Computed values

When a La2AgF8(110) slab (C2/m, monoclinic) (outermost layer F, subsurface Ag, from the bulk band edges) is calculated with DFT-r2SCAN, the surface ionization potential is 7.27 eV.